formula	symmetry	theory	result
tetragonal ScMg2Ag3	P4/mmm	r2SCAN meta-GGA	states at the Fermi level per eV per atom of its element (Sc 3d) 1.13; states at the Fermi level per eV per atom of its element (Ag 4d) 0.043
monoclinic VPt8Ga2	C2/m	r2SCAN meta-GGA	states at the Fermi level per eV per atom of its element (V 3d) 1.28; states at the Fermi level per eV per atom of its element (Pt 5d) 0.79; states at the Fermi level per eV per atom of its element (Ga 4s) 0.079; states at the Fermi level per eV per atom of its element (Ga 4p) 0.23
hexagonal Sc3Ti4	P63/m	r2SCAN meta-GGA	states at the Fermi level per eV per atom of its element (Sc 3d) 0.67; states at the Fermi level per eV per atom of its element (Ti 3d) 0.88
tetragonal Sr2Ag3Al4Sn	P-4m2	r2SCAN meta-GGA	states at the Fermi level per eV per atom of its element (Sr 4d) 0.46; states at the Fermi level per eV per atom of its element (Ag 4d) 0.058; states at the Fermi level per eV per atom of its element (Al 3p) 0.47; states at the Fermi level per eV per atom of its element (Sn 5s) 0.039; states at the Fermi level per eV per atom of its element (Sn 5p) 0.21